DFT results

When the gallium–nickel anti-site defect pair in Ga3Ni2 (P-3m1) (charge: 0) is calculated with r2SCAN meta-GGA, the swap energy ΔE_swap for two nearby atoms is 1.87 eV.
We ran r2SCAN meta-GGA on the niobium–selenium anti-site defect pair in Nb5Se4 (I4/m) (charge: 0) (remark: ends as another defect, in which an exchanged atom lies far from the site that it was given) and found that its swap energy ΔE_swap for two nearby atoms is 2.82 eV.
We ran r²SCAN+rVV10 on Ag and Au on each other's sites in Cs2AgAuCl6 (I4/mmm) (charge: 0) and found that its swap energy ΔE_swap for two nearby atoms is 0.37 eV.
When the phosphorus–sulfur anti-site defect pair in MnPS3 (C2/m) (charge: 0) is calculated with r²SCAN+rVV10, the swap energy ΔE_swap for two nearby atoms is 3.67 eV.